DFT results

* GaN doped to 10^15 cm⁻³ with magnesium and grown at 750 °C in 10^−2 bar of hydrogen with the anion chemical potential a fraction 1 of the way from the anion-poor to the anion-rich limit: VASP (PBEsol with hybrid band edges) (remark: hydrogen from H2 or its compound with the anion, whichever gives it the lower chemical potential) thermal ionisation energy of the acceptor 0.529 eV
* Ti-doped MoS<sub>2</sub> (10^20 cm⁻³) grown at 675 °C with an anion share of 1: VASP (PBEsol) thermal ionisation energy of the acceptor 0.215 eV, log10 dopant solubility [cm^-3] 18.03, supersaturation in energy terms 0.710 eV